{"compound": "trigonal Mg2Cd2O3(OH)2", "space_group": "P-3m1, No. 164", "method": "r²SCAN", "r2SCAN-calculated gap in the absence of spin-orbit effects [eV]": 1.88}
{"compound": "triclinic Li3AlMo2O6(AsO4)2", "space_group": "P-1, No. 2", "method": "r²SCAN", "r2SCAN-calculated gap in the absence of spin-orbit effects [eV]": 3.36}
{"compound": "tetragonal cadmium monoxide", "space_group": "I4/m, No. 87", "method": "r²SCAN", "r2SCAN-calculated gap in the absence of spin-orbit effects [eV]": 0.62, "experiment": "CdO (phase not stated): band gap = 0.84 eV (indirect)"}
{"compound": "trigonal CsLiZrCl6", "space_group": "P-31c, No. 163", "method": "r²SCAN", "r2SCAN-calculated gap in the absence of spin-orbit effects [eV]": 4.21}
{"compound": "rhombohedral Zn3B7O13F", "space_group": "R3c, No. 161", "method": "r²SCAN", "r2SCAN-calculated gap in the absence of spin-orbit effects [eV]": 5.04}
{"compound": "rhombohedral AcMgGeCl", "space_group": "R-3m, No. 166", "method": "r²SCAN", "r2SCAN-calculated gap in the absence of spin-orbit effects [eV]": 1.23}
{"compound": "monoclinic ordered Ba3Sb1.5As0.5", "space_group": "P21/c, No. 14", "method": "r²SCAN", "r2SCAN-calculated gap in the absence of spin-orbit effects [eV]": 1.16}
{"compound": "rhombohedral uranium tetrafluoride oxide", "space_group": "R3m, No. 160", "method": "r²SCAN", "r2SCAN-calculated gap in the absence of spin-orbit effects [eV]": 2.87}
{"compound": "trigonal Rb3HI2", "space_group": "P-3m1, No. 164", "method": "r²SCAN", "r2SCAN-calculated gap in the absence of spin-orbit effects [eV]": 3.82}
{"compound": "triclinic RbCu(SO4)2", "space_group": "P-1, No. 2", "method": "r²SCAN", "r2SCAN-calculated gap in the absence of spin-orbit effects [eV]": 1.10}
{"compound": "rhombohedral ZnBeTe2", "space_group": "R3m, No. 160", "method": "r²SCAN", "r2SCAN-calculated gap in the absence of spin-orbit effects [eV]": 2.18}
{"compound": "trigonal TlCaSbI6", "space_group": "P312, No. 149", "method": "r²SCAN", "r2SCAN-calculated gap in the absence of spin-orbit effects [eV]": 2.19}